DFT results

When MgCl2·10H2O (space group C2/m) is calculated with r2SCAN+rVV10, the CBM effective mass is 0.46 m_0.

When (C4H4N2)(C6H2O2F4) (space group P-1) is calculated with r2SCAN+rVV10, the CBM effective mass is 8.00 m_0.

We ran r2SCAN on terbium gallium garnet (Tb3Ga5O12) and found that its CBM effective mass is 0.34 m_0.

When Rb2PbPu3O12 (space group R-3m) is calculated with r2SCAN, the CBM effective mass is 10.00 m_0.

We ran HSE06 on SbGaS2Se (space group Cm) and found that its CBM effective mass is 0.45 m_0.

We ran r2SCAN+rVV10 on Na2HgGeBr6 (space group R3) and found that its CBM effective mass is 1.40 m_0.

When phe-BeP2N4 is calculated with r2SCAN, the CBM effective mass is 0.95 m_0.

When CaTi2O4 (space group Pnma) is calculated with r2SCAN+U, the CBM effective mass is 3.40 m_0.

When ordered RuAs1.5P0.5 (space group Pm) is calculated with r2SCAN, the CBM effective mass is 0.76 m_0.

When AgAl2O(BO3)2 (space group C2) is calculated with r2SCAN, the CBM effective mass is 7.10 m_0.

When FrAg2CuSe2 (space group C2/m) is calculated with r2SCAN, the CBM effective mass is 0.58 m_0.

We ran GLLB-SC on Ba2CaAs2 (space group Ibam) and found that its CBM effective mass is 0.38 m_0.

We ran r2SCAN+rVV10 on Rb2CuAs (space group Cmcm) and found that its CBM effective mass is 0.42 m_0.

We ran r2SCAN on HoPtF7 (space group P21/c) and found that its CBM effective mass is 5.20 m_0.

We ran r2SCAN+rVV10 on Cs3Rb3CaCl8 (space group R-3m) and found that its CBM effective mass is 0.53 m_0.

We ran HSE06 on PbZn5S5Se (space group P3m1) (fixed HgZn5S5Se cell) and found that its CBM effective mass is 1.00 m_0.

When Mo13O33 (space group P1) is calculated with r2SCAN+U, the CBM effective mass is 9.90 m_0.

We ran r2SCAN+D3(BJ) on CH7N7O4 (space group Pc) (remark: doubtful) and found that its CBM effective mass is 6.55 m_0.

We ran rVV10 on C2H6Hg (space group P21/c) and found that its CBM effective mass is 0.80 m_0.

When SrLa3Mn3CrO12 (space group R3) is calculated with r2SCAN+U, the CBM effective mass is 1.10 m_0.

When Ca2SiS4 (space group P21/m) (fixed Sr2SiS4 cell) is calculated with optB88-vdW, the CBM effective mass is 0.97 m_0.

We ran r2SCAN+U+rVV10 on PbMn2Br6 (space group C2/m) and found that its CBM effective mass is 0.83 m_0.

When Na3Ca2AmO6 (space group C2/m) is calculated with r2SCAN, the CBM effective mass is 5.70 m_0.

We ran r2SCAN on Ga2AlCrS6 (space group C2/c) and found that its CBM effective mass is 4.50 m_0.

When PaIrSn (space group F-43m) is calculated with r2SCAN, the CBM effective mass is 1.30 m_0.

We ran LAK on MgHgSn2P4 (space group I-4) and found that its CBM effective mass is 0.12 m_0.

When Ag2ZnSiS4 (space group Pc) is calculated with r2SCAN, the CBM effective mass is 0.24 m_0.

When Mg2SiO4 (space group P-3m1) is calculated with PBEsol+D3(BJ), the CBM effective mass is 0.40 m_0.

When Ra2PCl (space group R-3m) is calculated with r2SCAN+rVV10, the CBM effective mass is 0.49 m_0.

We ran r2SCAN+rVV10 on Sr2CeInS5 (space group Cmc21) and found that its CBM effective mass is 0.43 m_0.

We ran r2SCAN+rVV10 on Rb3YNp2Te6 (space group C2/m) and found that its CBM effective mass is 0.58 m_0.

We ran r2SCAN+U on CaFeSi4O10 (space group P4/ncc) and found that its CBM effective mass is 1.60 m_0.